DFT results

We ran r2SCAN+U+rVV10 on MgFe$_2$Br$_8$ in C2/m, no. 12 and found that its net moment per formula unit is 0.00 μB. We ran HSE06 on VMoO5 in P4/n (remark: doubtful; other calculations of this phase find no net moment) and found that its net moment is 1.00 μB/formula unit. When MgZr3C in Pm-3m is calculated with r2SCAN, the total spin moment per formula unit is 0.00 μB. We ran r2SCAN+D4 on ZrNBr in Pmmn and found that its total spin moment is 0.00 μB/formula unit. When CoNi$_3$Se$_4$ in P$\bar{4}$3m, no. 215 is calculated with HSE06 (remark: doubtful), the total magnetic moment per formula unit is 1.10 μB. When RaRuF$_6$ in R$\bar{3}$m, no. 166 is calculated with r2SCAN, the total magnetic moment is 0.00 μB/formula unit. We ran MS-B86bl on Ba3Ti2S6 in I4/mmm (remark: other calculations of this phase find no net moment) and found that its net magnetic moment is 0.86 μB per formula unit. When V$_3$Zn$_2$Ga$_2$Al$_5$ in I4/mmm, no. 139 is calculated with r2SCAN (remark: the magnetic order is undecided), the total spin moment per formula unit is 2.02 μB. When V$_3$InO$_7$ in P2$_1$/m, no. 11 is calculated with r2SCAN (remark: another spin order may be lower), the total magnetic moment is 4.00 μB per formula unit. When CrTaO4 in I41md is calculated with PBE (remark: other calculations of this phase find no net moment), the magnetic moment is 3.0 μB/formula unit. We ran PBE on WMnO4 in P63mc and found that its magnetic moment is 0.00 μB per formula unit. We ran r2SCAN on Ta2Si in P-62m and found that its net moment is 0.00 μB/formula unit. We ran PBE on Ru$_2$VSi in Fm$\bar{3}$m, no. 225 and found that its total spin moment per formula unit is 0.00 μB. We ran r2SCANh on NaSrAlH6 in F-43m and found that its net magnetic moment is 0.00 μB per formula unit. We ran r2SCAN+D4 on Zr5Te6 in Pm and found that its magnetic moment per formula unit is 0.00 μB. When LaCrAsS in P4/nmm, no. 129 is calculated with PBE, the magnetic moment is 0.00 μB per formula unit. We ran r2SCAN on PtTi2O6 in Pbcn and found that its magnetic moment is 0.00 μB per formula unit. We ran r2SCAN on LiCu$_3$Ni$_4$O$_8$ in C2/m, no. 12 (remark: the magnetic order is undecided) and found that its total magnetic moment is 1.49 μB/formula unit. When Li$_2$CoRhS$_4$ in P$\bar{3}$m1, no. 164 is calculated with r2SCAN, the magnetic moment per formula unit is 0.00 μB. We ran r2SCAN on Li$_2$Ta$_3$N$_5$ in C2/m, no. 12 and found that its net magnetic moment is 0.00 μB per formula unit. When LuAu2ScO4 in P2/m is calculated with r2SCAN, the magnetic moment is 0.00 μB per formula unit. When Er2Cr4O15 in P-3 is calculated with r2SCAN+U (remark: 4f moments left out), the total magnetic moment is 0.00 μB/formula unit. When GeIrO$_4$ in Cmmm, no. 65 is calculated with HSE06 (remark: the magnetic order is undecided), the net magnetic moment is 0.00 μB/formula unit. When LiCeAgSe$_3$ in P2$_1$/m, no. 11 is calculated with r2SCAN, the total magnetic moment is 0.00 μB/formula unit. When MnVSiO$_4$ in Imma, no. 74 is calculated with r2SCAN+U, the total magnetization per formula unit is 0.00 μB. We ran r2SCAN on CsLa(SeO$_4$)$_2$ in P2$_1$/c, no. 14 and found that its magnetic moment is 0.00 μB/formula unit. When MgZr3 in Pm-3n is calculated with r2SCAN, the magnetic moment per formula unit is 0.00 μB. When Ag4Bi2O5 in Pnna is calculated with r2SCAN, the net magnetic moment is 0.00 μB per formula unit. When Zr$_3$SeS$_4$ in R$\bar{3}$m, no. 166 is calculated with r2SCAN, the net moment is 0.00 μB/formula unit. When Sr2Ir3Ge in R-3m is calculated with r2SCAN, the magnetic moment per formula unit is 0.00 μB. We ran r2SCAN+rVV10 on Ba$_3$P in C2/m, no. 12 (remark: the magnetic order is undecided) and found that its total magnetization per formula unit is 1.01 μB. We ran PBEsol on La$_3$Ni$_2$Ge$_2$ in Immm, no. 71 and found that its magnetic moment per formula unit is 0.00 μB.